Simulation summary

Calculations on tetragonal LiRuWO$_6$ (space group P$\bar{4}$2$_1$m) with r2SCAN+U yield a net magnetic moment of 0.00 μB/formula unit.